Computed values

r2SCAN+rVV10 gives C₉H₁₃NO₄ in No. 9 a volume of the conventional unit cell (108 atoms) of 905.0 Å³.
PBEsol gives TiGeSi in P4/mmm a volume of the conventional unit cell of 89.09 Å³, a number of formula units Z of 2 and a volume per atom of 14.85 Å³.
PET-OMat-S (machine-learned potential) gives Co1 Mn5 Ni1 in No. 160 a volume of the conventional unit cell (hexagonal axes, 21 atoms) of 228.3 Å³.
r2SCAN+D3(BJ) predicts that Pt3TeS5 in Cm has a volume of the conventional unit cell of 357.0 Å³ and a number of atoms in the cell of 18.
RPBE gives In1 K1 Se2 in No. 15 a unit cell volume of 2299 Å³ and a number of formula units Z of 16.
HSE06 gives MgSnO3 in P21/m a unit cell volume (Z = 2) of 130.3 Å³.
MACE-MPA-0 (machine-learned potential) predicts that BaPb2Ag3O6 in C2/m has a cell volume (24 atoms) of 407.2 Å³.
r2SCAN gives As3 Bi3 In7 N1 in No. 160 a unit cell volume (hexagonal axes) of 1282 Å³ and a number of atoms in the cell of 42.
PBEsol predicts that Co1 Mn1 O3 in No. 146 has a volume of the unit cell (hexagonal axes) of 258.3 Å³ and a number of formula units Z of 6.
r2SCAN predicts that Fe3NiAl4 in P4/mmm has a cell volume (Z = 1) of 97.68 Å³.
WC gives L11 NiCu in R-3m a unit-cell volume (hexagonal axes, Z = 3) of 64.67 Å³.
r2SCAN gives F4 K1 Sc1 in No. 12 a volume of the conventional unit cell (Z = 8) of 802.1 Å³ and a volume per atom of 16.71 Å³.
r2SCANh gives B1 N2 Sc1 in No. 122 a volume of the conventional unit cell (Z = 4) of 136.5 Å³.
r2SCAN gives Ge5 Ru3 Y2 in No. 72 a volume of the unit cell of 701.2 Å³, a number of formula units Z of 4 and a volume per atom of 17.53 Å³.
PBEsol predicts that Co1 Fe1 Ni1 Pt1 in No. 47 has a unit cell volume (4 atoms) of 47.64 Å³.
EAM (force field) predicts that Au2 Ti1 in No. 191 has a unit cell volume (Z = 1) of 53.87 Å³.
PBEsol predicts that KMnSb in P4/nmm (remark: not the ground state) has a volume of the conventional unit cell of 167.3 Å³, a number of atoms in the cell of 6 and a volume per atom of 27.88 Å³.
r2SCAN predicts that ReGa3 in Cmmm has a conventional cell volume of 145.4 Å³ and a number of formula units Z of 2.
r2SCAN+rVV10 gives Al2 Hf2 O7 in No. 12 a unit-cell volume (Z = 2) of 264.9 Å³.
PBEsol predicts that Al1 Hf1 Sb2 Zr5 in No. 38 has a cell volume V (18 atoms) of 386.0 Å³ and a volume per atom of 21.44 Å³.
CHGNet 0.3.0+D3(BJ) (machine-learned potential) gives Sb2Se3 in Pnma a unit-cell volume of 490.9 Å³, a number of formula units Z of 4 and a volume per atom of 24.55 Å³.
r2SCAN gives Al7 Ga1 in No. 123 a conventional cell volume of 127.8 Å³ and a number of atoms in the cell of 8.
TM gives B1 Ti1 W1 in No. 63 a cell volume (12 atoms) of 146.2 Å³.
r2SCAN predicts that Au1 Sr2 in No. 64 has a unit cell volume (Z = 4) of 509.5 Å³.